First-principles data

At the r²SCAN level, EuBi(PO4)2 [#119] shows a CBM effective mass of 35.00 m0.

At the r²SCAN+rVV10 level, ZrO2-TiO2 glass (35 mol% TiO2, balance ZrO2) (remark: a learned potential made the glass) shows a high-frequency relative permittivity (ε∞) of 5.01 and a static dielectric constant κ of 26.3.

According to r²SCAN, CaNiAs [P63/mmc] has a position of the reflectivity dip of 560 nm and a reflectivity at the dip of 38 %.

At the r²SCAN level, Ga2MoO6 [#136] shows a crystal density of 5.93 g cm⁻³, an energy relative to the most stable decomposition products of 72 meV per atom and a cohesive energy of 5.16 eV per atom.